First-principles data

Within r2SCAN+U+rVV10, trigonal VTcCl6 (P-31m) is found to have a unit cell volume of 190.6 Å³ and a number of atoms in the cell of 8.